crystal	symmetry	theory	remark	result
BaZn4O5	C2	DFT (r2SCAN)	-	cell volume V (Z = 4) 544.8 Å³
Ru9Pt	P-6m2, no. 187	PET-MAD-S 1.6 (machine-learned potential)	-	unit-cell volume 137.0 Å³; number of atoms in the cell 10
BaAl2TiO6	P4/mmm	DFT (PBEsol)	-	unit-cell volume 103.0 Å³; number of atoms in the cell 10; volume per atom 10.30 Å³
Cs2PdI6	I4/mmm, no. 139	DFT (r2SCAN)	-	unit cell volume 767.2 Å³; number of atoms in the cell 18
CoFeC2N6H12S4	P1, no. 1	r2SCAN+rVV10	-	unit cell volume (26 atoms) 302.9 Å³; volume per atom 11.65 Å³
Ba3VO6	Cmc21, no. 36	r2SCAN+U	-	volume of the unit cell (Z = 4) 791.2 Å³
Sr2MgPbS4	P2/m, no. 10	DFT (r2SCAN)	-	unit cell volume 200.0 Å³; number of atoms in the cell 8
Sc3TiO	Pm-3m	DFT (PBEsol)	not the ground state	unit cell volume (5 atoms) 85.29 Å³